- tetragonal Zr$_{2}$Ru$_{3}$In in P4/mmm: r²SCAN+D3(BJ)-ATM mean density of states in a window of roughly ±0.4 eV centred on E$_{F}$ 0.374 states/eV per atom
- IrSn4 in Ccce: DFT (LDA) mean density of states in a window of roughly ±0.4 eV centred on E$_{F}$ 0.374 states/eV per atom
- rhombohedral Sb$_{4}$MnSe$_{8}$ in R$\bar{3}$m: vdW-DF-cx mean density of states in a window of roughly ±0.4 eV centred on E$_{F}$ 0.396 states/eV per atom, spin polarization around the Fermi energy 11.68 %, largest atomic spin magnetic moment 3.766 Bohr magnetons
- MnIrPt6 in I4/mmm, +2.4% biaxial strain in the (001) plane: DFT (r2SCAN) mean density of states in a window of roughly ±0.4 eV centred on E$_{F}$ 1.004 states/eV per atom, largest atomic spin magnetic moment 4.289 Bohr magnetons, energy relative to the unstrained structure 15.52 meV per atom, direction-averaged in-plane stress σ$_{ip}$ (positive for tension) 6.492 GPa
- monoclinic Hf$_{2}$TiIrO$_{8}$ in C2/m: DFT (r2SCAN) mean density of states in a window of roughly ±0.4 eV centred on E$_{F}$ 0.202 states/eV per atom, spin polarization around the Fermi energy -71.88 %, largest atomic spin magnetic moment 0.653 Bohr magnetons
- YMn2Ge2 in I4/mmm: hybrid DFT (HSE06) mean density of states in a window of roughly ±0.4 eV centred on E$_{F}$ 0.246 states/eV per atom, spin polarization around the Fermi energy -26.30 %, largest atomic spin magnetic moment 4.164 Bohr magnetons [experiment: ordered moment = 2.95 μB (for Mn)]
- trigonal ordered NbS$_{0.75}$Se$_{1.25}$ in P3m1, ε_[1$\bar{1}$00] = -1.2%, uniaxial: optB86b-vdW mean density of states in a window of roughly ±0.4 eV centred on E$_{F}$ 0.732 states/eV per atom
- Cs2RbTiF6 in #87, S_{F} center (6-fold site), 1 out of 18: DFT (r2SCAN) (remark: doubtful: the run may have ended in a false, metastable or unconverged electronic or spin state) mean density of states in a window of roughly ±0.4 eV centred on E$_{F}$ 0.329 states/eV per atom, spin polarization around the Fermi energy 58.81 %
- trigonal PtSn$_{2}$Nb$_{2}$S$_{10}$ in P$\bar{3}$m1, P = 6 GPa: HSE06+D3(BJ) mean density of states in a window of roughly ±0.4 eV centred on E$_{F}$ 0.198 states/eV per atom
- monoclinic Ti$_{3}$AlGa in Cm: N12 mean density of states in a window of roughly ±0.4 eV centred on E$_{F}$ 1.004 states/eV per atom, spin polarization around the Fermi energy -0.37 %, largest atomic spin magnetic moment 0.037 Bohr magnetons
- monoclinic HfTaPd$_{10}$ in C2/m: DFT (r2SCAN) mean density of states in a window of roughly ±0.4 eV centred on E$_{F}$ 0.458 states/eV per atom, highest phonon frequency at q = 0 for the cell used in the calculation 220.2 1/cm, formation energy referenced to the Cmmm phases of TaPd$_{5}$ and HfPd$_{5}$ -1.934 meV per atom
- trigonal Ag$_{2}$SnBi in P3m1: DFT-PBEsol mean density of states in a window of roughly ±0.4 eV centred on E$_{F}$ 0.400 states/eV per atom
- Ag2Cu in C2/m, Pd substituting for Ag (site 3 of 3), 1 in 24: DFT (r2SCAN) mean density of states in a window of roughly ±0.4 eV centred on E$_{F}$ 0.288 states/eV per atom
- monoclinic ordered Ge$_{2.5}$Si$_{1.5}$C$_{3}$ in Cm, +2% (001) biaxial strain: DFT (LDA) mean density of states in a window of roughly ±0.4 eV centred on E$_{F}$ 0.080 states/eV per atom
- trigonal TaNbPt$_{2}$Se$_{6}$Te$_{2}$ in P3m1, (2+2) SL: optB88-vdW mean density of states in a window of roughly ±0.4 eV centred on E$_{F}$ 0.360 states/eV per atom
- Zr6PdBi2 in P31m: hybrid DFT (HSE06) mean density of states in a window of roughly ±0.4 eV centred on E$_{F}$ 0.525 states/eV per atom